## Ba3Ge6N4O9 [P3, #143], at 600 K
DFT (r2SCAN) results
cubic anharmonicity of the forces at classical thermal amplitudes as a percentage of the harmonic term: 21
four-phonon scattering as a percentage of all scattering of heat-carrying phonons: 21
percentage of lattice thermal conductivity from wave-like tunnelling: 48

## Sc5MgSb6 [C2/m]
r2SCAN+rVV10 results
ε′(633 nm): 7.6
Im(ε) at 633 nm: 14

## C11H16Cl2N2OPdS [P-1]
r2SCAN+rVV10 results
mean atoms-in-molecules (AIM) charge on Cl: -0.57 e

## AlPd3Sc2 [P-3m1, #164]
DFT (r2SCAN) results
ε′(633 nm): -5.9
Im(ε) at 633 nm: 5.5

## AgInTe2 [P3m1]
DFT (LDA) results
lowest zone-center optical phonon frequency (negative if imaginary): 23.29 cm^-1

## AlCl6Rh, atomically thin sheet
HSEsol results
electron affinity χ: 4.5 eV

## O5PSb [C2/c, #15]
DFT (r2SCAN) results
D_calc: 4.43 g/cm3
energy relative to the most stable decomposition products: -105 meV/atom
cohesive energy per atom: 4.82 eV per atom

## C3N3P2Ti8 [P-3m1, #164], sulfur atom occupying a phosphorus lattice site, 25% S
r2SCAN+D3(BJ) results
DOS within ~0.4 eV of E_F: 0.300 states/eV per atom

## Li2Se4TaV [P-6m2, #187]
DFT (r2SCAN) results
maximum spin moment within an atomic sphere: 1.65 μB

## AgBiSr2 [Fm-3m, #225], free holes
HSE06+SOC results
maximum power factor per unit relaxation time (PF/τ) for Seebeck magnitudes ≥ 100 μV/K at 300 K: 8.2 ×10¹⁰ W/(m K² s)
maximum power factor per unit relaxation time (PF/τ) for Seebeck magnitudes ≥ 100 μV/K at 600 K: 50 ×10¹⁰ W/(m K² s)

## BaAg2MgV2O8 [P-3], Si on V's site
r2SCAN with HSE06 band edges results
remark: further charges may be stable
zero-phonon line (ZPL) for electron capture at q = 0: 3.35 eV
lattice reorganization energy λ (e⁻ capture, initial q = 0): 0.85 eV
mean phonon energy ħω for electron capture at q = 0: 48 meV
classical barrier for nonradiative electron capture in the 0 charge state: 1.82 eV
emission peak energy for radiative electron capture in charge state 0: 2.49 eV
full width at half maximum of the emission band at 300 K for electron capture at charge 0: 0.56 eV

## Mg5PtAg4 [P4/mmm]
DFT (r2SCAN) results
G: 29.8 GPa
E: 79.4 GPa
Poisson's ratio ν: 0.33
D_calc: 7.09 g/cm3
bulk modulus (K): 77.9 GPa
A_U: 4.3

## antiperovskite Ba3OSn [Pm-3m, #221]
DFT (r2SCAN) results
E_form: -1.6 eV per atom

## Ca5Pd24Ag3 [Cmm2], (310) surface
DFT (r2SCAN) results
specific surface energy: 1.3 J m⁻²

## RhSnYb [P-62m, #189], (0001)-oriented surface, terminated by Rh2Sn3 over Yb3Rh and, on the other side, terminated by Yb3Rh over Rh2Sn3
DFT (r2SCAN) results
average surface energy of the two slab faces: 1.38 J m⁻²
mean tensile surface stress averaged over in-plane directions: 0.4 N/m

## cubic perovskite barium ruthenium trioxide [Pm-3m, #221]
DFT (PBEsol) results
lowest zone-center optical phonon frequency (negative if imaginary): 141.4 cm^-1

## BaGaP2O8 [P-3]
hybrid DFT (HSE06) results
DOS within ~0.4 eV of E_F: 0.492 states/eV per atom

## BaPdSi4 [C2/m, #12]
DFT (r2SCAN) results
elastic stiffness C11: 99.9 GPa
elastic stiffness C12: 47.2 GPa
elastic stiffness C13: 29.3 GPa
elastic stiffness C22: 165 GPa
elastic stiffness C23: 33.4 GPa
elastic stiffness C33: 119 GPa

## At2Br5Ca2Cs3 [I4/mmm, #139]
hybrid DFT (HSE06) results
calculated minimum direct band gap: 4.66 eV
calculated E_g^SOC: 3.81 eV
calculated minimum vertical band gap in the presence of SOC: 3.81 eV

## LuVO4 (lutetium vanadate) [C2/c, #15], ruthenium atom occupying a lutetium lattice site, 1 in 4
hybrid DFT (HSE06) results
a: 4.929 Å
unit-cell parameter c: 11.13 Å
mean dopant-site bond length (CN = 8): 2.335 Å
volume change per atom: -0.988 %

## Ag2B [P63/mmc]
DFT (PBEsol) results
V/N: 14 Å³/atom

## BeMg3SeTe3 [Cm, #8]
vdW-DF3-opt1 results
V/N: 29 Å³/atom

## zircon-type hafnium orthosilicate, silicon-vacancy pair (Si(Hf)–V(Hf))
hybrid DFT (HSE06) results
remark: the host may rearrange around Si_Hf–v_Hf(+2); the host may rearrange around Si_Hf–v_Hf(+1)
E(+2/+1) - E_VBM: 0.67 eV
E_CBM - E(+2/+1): 6.57 eV

## BiOCl (001) on CuBSe2 (101)
r2SCAN+rVV10 results
interfacial work of separation: 0.255 J m⁻²
shortest interfacial contact distance: 2.44 Å
interface dipole Δ: -0.511 eV